Calculated properties

* Y2NICl2 [C2/m]: r2SCAN+rVV10 electron mass (along b) 0.84 m_e, electron mass (at 15° from the normal to the ab plane) 33 m_e, electron mass (at 15° from a) 39 m_e
* Ag2 F7 Rb2 [P-1]: r2SCAN meta-GGA electron mass (at 19° from [01−1]) 7.0 m_e, electron mass (at 20° from the normal to the bc plane) 13 m_e